Computed values

cubic K₂RbBiCl₆ (space group Fm-3m, #225) by DFT-r2SCAN → cell volume V (40 atoms) 1518 Å³
La2O2(SO4) (space group C2/c) by vdW-DF2 → cell volume V 527.8 Å³, number of atoms in the cell 36
monoclinic NaAcO₂ (space group C2/c, #15) by DFT-r2SCAN → cell volume V 584.0 Å³, number of atoms in the cell 32
SrTiF6 (space group R-3m) by DFT-PBEsol → cell volume V (hexagonal axes) 308.6 Å³, number of atoms in the cell 24, volume per atom 12.86 Å³
tetragonal Ti₄RuAg (space group P4/mmm, #123) by DFT-HSE06 → cell volume V 97.08 Å³, number of atoms in the cell 6
Na3As-type Na₃Sb by r2SCAN+rVV10 → cell volume V 230.0 Å³, number of atoms in the cell 8, volume per atom 28.75 Å³
tetragonal HfTiH₄ (space group P4/mmm, #123) by PET-OMAD-S (machine-learned potential) (remark: doubtful: it relaxed to a cell whose proportions differ from the given one's by over 8%) → cell volume V 46.59 Å³, number of formula units Z 1
trigonal As₂Se₃ (space group P-3m1, #164) by r2SCAN+rVV10 → cell volume V 116.8 Å³, number of atoms in the cell 5, volume per atom 23.35 Å³